| formula | space group | measured | functional | ΔH_f [eV atom⁻¹] |
|---|---|---|---|---|
| Ra3HgNb2O9 | P-3m1 | - | r2SCAN meta-GGA | -2.74 |
| Zr5Ge3 | #193 | - | HSE06 hybrid DFT | -0.92 |
| EuAl4S7 | Pmn21 | - | r2SCAN meta-GGA | -1.44 |
| MnRh2Zn | Fm-3m | - | r2SCAN meta-GGA | -0.46 |
| SrPd2GeP | #107 | - | r2SCAN meta-GGA | -0.83 |
| CsCl-type CsBr | #221 | formation enthalpy -395 kJ/mol (298 K) | GGA-PBE | -1.77 |
| Pa2BeSi3 | #25 | - | r2SCAN meta-GGA | -0.52 |
| CsKTeF6 | P3 | - | r2SCAN meta-GGA | -2.63 |
| ScGe2SbSe5 | #8 | - | PET-OMat-S (machine-learned potential) | -0.61 |
| Sc15N17 | #107 | - | r2SCAN+rVV10 | -1.94 |
| K2USn2S6 | C2/m | - | r2SCAN+rVV10 | -1.13 |
| LiCa3PtO6 | R-3c | - | r2SCAN meta-GGA | -2.30 |